| compound | space group | functional | cell volume V (Z = 1) [Å³] | volume per atom [Å³] |
|---|---|---|---|---|
| vanadium tungsten silicide (V6WSi) | Pm-3 | HSE12 | 106.0 | 13.25 |